Simulation summary

| formula | space group | case | functional | result |
|---|---|---|---|---|
| ordered Ba0.8Sr0.2Ag | P4/mmm, #123 | - | r2SCAN | Ba 5d projected DOS at the Fermi level (states/eV per Ba atom) 1.27; Sr 4d projected DOS at the Fermi level (states/eV per Sr atom) 0.93; Ag 4d projected DOS at the Fermi level (states/eV per Ag atom) 0.036 |
| NiMg6O8(211) surface | Fm-3m, #225 | spin-unpolarized | r²SCAN+U | specific surface energy 2.43 J m-2 |